crystal; symmetry; theory; B0 [GPa]
AlO(NO3); F-43m; r²SCAN; 57
Ti5Zn3; P4/mmm; r²SCAN; 120
LaYBi2; R-3m; HSE12; 55
Rh5Te8; P-3m1; r²SCAN; 69
AgIn5S4Se4; P-42m; GGA-PBEsol; 30
Ni5B2; Cmmm; SevenNet-0 (machine-learned potential); 196
MgNiPt3S5O3; Cm; PET-OMat-S (machine-learned potential); 62
Co5Pt2; C2/m; r²SCAN; 218
Ca6Ag16N; Im-3m; r²SCAN; 74
YAuSe2; C2/m; HSE; 50
Au3P11; Cm; r²SCAN; 69
CoTe2O5; Pbcn; r²SCAN+U; 69